FeIr4 (I4/m), (101) surface / r2SCAN / surface formation energy: 2.85 J m⁻²
tetragonal Fe4 Ni3(103) (I4/mmm) / r2SCAN / surface formation energy: 2.58 J m⁻²
HgSb2 (I4122), (110) surface / r2SCAN+rVV10 / surface formation energy: 0.34 J m⁻²
trigonal Li2 Nb2 S1 Se3(112̄0) (P3m1), slab thickness = 6.9 Å / MACE-MPA-0 (machine-learned potential) / surface formation energy: 0.97 J m⁻²
tetragonal Si1 Zr1(112) (I4₁/amd) / r2SCAN / surface formation energy: 1.58 J m⁻²
monoclinic Ir1 O5 Y1(100) (C2/c) / r2SCAN / surface formation energy: 0.48 J m⁻²
stolzite (PbWO₄), (001) surface / r2SCAN+U / surface formation energy: 0.35 J m⁻²
rhombohedral Au1 Cu2 La1(112̄0) (R3m), slab thickness = 4.3 Å / optPBE-vdW (remark: doubtful: it includes the strain energy of another functional's geometry) / surface formation energy: 1.08 J m⁻²
HfTcSb (F-43m), (110) surface / r2SCAN / surface formation energy: 1.25 J m⁻²
orthorhombic Cd1 Cs1 Lu1 Te3(130) (Cmcm) / r2SCAN / surface formation energy: 0.28 J m⁻²
monoclinic Hf3 O8 Sn1(010) (P2) / r2SCAN+rVV10 / surface formation energy: 1.69 J m⁻²
orthorhombic N1 O3 P1 Sr2(011) (Pnma) / r2SCAN / surface formation energy: 1.01 J m⁻²
rhombohedral As2 Se2 Sr3 Zn2(0001) (R3̄m) / r2SCAN+rVV10 / surface formation energy: 0.67 J m⁻²
tetragonal S4 Si1 Th1(110) (I4̄2d) / PBEsol / surface formation energy: 0.46 J m⁻²
NiAs-type ScTe(0001), terminated by a half layer of Te, with Sc beneath / r2SCAN+rVV10 / surface formation energy: 1.13 J m⁻²
Pd16S7 (I-43m), (100) surface / r2SCAN / surface formation energy: 1.14 J m⁻²